Computed values

- PdPtB (space group P2/m, no. 10): PET-MAD-S 1.6 (machine-learned potential) total energy with respect to the Pmn21-ordered phase -7.095 meV/atom